r²SCAN+D4 gives NaLi$_{3}$H$_{4}$ (space group Pm-3m, no. 221) a conventional cell volume of 77.07 Å³ and a number of formula units Z of 1.
r²SCAN+rVV10 predicts that RbCu$_{2}$Sb$_{2}$ (space group C2/m, no. 12) has a unit cell volume of 254.3 Å³, a number of atoms in the cell of 10 and a volume per atom of 25.43 Å³.
PET-OMAD-S (machine-learned potential) predicts that RuCuZn$_{2}$ (space group R-3m, no. 166) has a volume of the unit cell (hexagonal axes, Z = 3) of 155.2 Å³ and a volume per atom of 12.93 Å³.
PET-OMat-S (machine-learned potential) predicts that FePt$_{4}$Zn (space group P4/mmm, no. 123) has a unit cell volume (6 atoms) of 88.43 Å³.
PET-MAD-S 1.6+D3(BJ) (machine-learned potential) gives Ba3Sn2As4 (space group P21/c) a volume of the conventional unit cell (Z = 4) of 1178 Å³.
MACE-MPA-0 (machine-learned potential) gives BaBiCuTe$_{3}$ (space group Cmcm, no. 63) a unit cell volume (Z = 4) of 786.5 Å³.
r²SCAN+rVV10 gives Au$_{3}$SnBi$_{2}$ (space group Cmcm, no. 63) a cell volume (Z = 4) of 584.4 Å³ and a volume per atom of 24.35 Å³.
HSE06+D3 gives Kr (space group P63/mmc) a unit cell volume of 111.2 Å³ and a number of atoms in the cell of 2.
r²SCAN predicts that Ti$_{4}$C (space group Pm-3m, no. 221) has a unit cell volume of 75.31 Å³ and a number of formula units Z of 1.
rVV10 predicts that C$_{10}$H$_{8}$Br$_{2}$Cl$_{2}$Sb$_{2}$Pt (space group P-1, no. 2) has a unit cell volume (Z = 1) of 369.4 Å³ and a volume per atom of 14.77 Å³.
HISS+SOC gives CdHg$_{2}$Zn$_{2}$S$_{5}$ (space group R3m, no. 160) a cell volume (hexagonal axes) of 684.3 Å³ and a number of atoms in the cell of 30.
TPSS predicts that Ca$_{2}$ScBiO$_{6}$ (space group R-3, no. 148) has a unit cell volume (hexagonal axes) of 406.6 Å³, a number of atoms in the cell of 30 and a volume per atom of 13.55 Å³.
GGA-PBE gives Sc$_{4}$Ir$_{5}$In (space group R-3m, no. 166) a unit-cell volume (hexagonal axes) of 505.2 Å³ and a number of formula units Z of 3.
r²SCAN gives Sc$_{3}$MoN$_{4}$ (space group P-1, no. 2) a unit cell volume of 348.5 Å³ and a number of atoms in the cell of 32.
PBE+D3(BJ) predicts that rock-salt NaH has a unit cell volume (Z = 4) of 106.2 Å³.
r²SCAN gives Na$_{5}$LiC$_{6}$ (space group Imm2, no. 44) a unit cell volume of 400.5 Å³ and a number of formula units Z of 2.
GGA-PBE gives FeCoBeSi (space group P4/nmm, no. 129) a cell volume of 77.44 Å³ and a number of atoms in the cell of 8.
r²SCAN+D3(BJ) gives AgI$_{4}$ (space group C2/m, no. 12) a volume of the unit cell of 830.2 Å³ and a number of formula units Z of 4.
r²SCAN predicts that Ga2AlAsTe3 (space group P2221) has a volume of the conventional unit cell (Z = 2) of 405.4 Å³.
LDA gives Pt5SnSi (space group P4/mmm) a unit cell volume (7 atoms) of 108.7 Å³.
PET-MAD-S 1.6 (machine-learned potential) gives Al5P3Sb2 (space group R3m) a volume of the conventional unit cell (hexagonal axes) of 716.3 Å³ and a number of formula units Z of 3.
rev-vdW-DF2 predicts that LaScS$_{2}$ (space group P4/mmm, no. 123) has a volume of the conventional unit cell (Z = 1) of 87.67 Å³.
PET-OMat-S (machine-learned potential) gives hexagonal Ta$_{2}$N (space group P-31m, no. 162) a cell volume V of 121.4 Å³ and a number of atoms in the cell of 9.
GGA-PBEsol predicts that IrNi$_{6}$Ag (space group Fmmm, no. 69) has a unit-cell volume (32 atoms) of 373.9 Å³ and a volume per atom of 11.68 Å³.
r²SCAN+rVV10 gives CrSeI (space group Pmmn, no. 59) a unit cell volume (Z = 2) of 164.5 Å³.
MACE-MPA-0 (machine-learned potential) predicts that Pb$_{2}$AlGaSn$_{2}$H$_{2}$ (space group P3m1, no. 156) has a unit cell volume of 348.6 Å³ and a number of formula units Z of 2.
PBE+D3(BJ) predicts that Sb (space group Cmce, no. 64) has a volume of the conventional unit cell of 237.4 Å³ and a number of atoms in the cell of 8.
r²SCAN gives Fe$_{2}$Ga$_{2}$AlN$_{5}$ (space group I-4m2, no. 119) a volume of the conventional unit cell of 221.6 Å³ and a number of formula units Z of 2.
GGA-PBEsol gives CsHgBr3 (space group P63/mmc) a volume of the unit cell (Z = 2) of 345.3 Å³ and a volume per atom of 34.53 Å³.
GGA-PBEsol predicts that PtCoNiSi6 (space group Imm2, #44) has a cell volume of 246.9 Å³ and a number of atoms in the cell of 18.
r²SCAN+rVV10 gives GdBi$_{5}$Ge$_{6}$Te$_{15}$ (space group P31m, no. 157) a unit cell volume of 842.9 Å³, a number of formula units Z of 1 and a volume per atom of 31.22 Å³.
GGA-PBEsol gives Cr$_{3}$Co$_{2}$SiC (space group Fd-3m, no. 227) a cell volume of 1126 Å³ and a number of atoms in the cell of 112.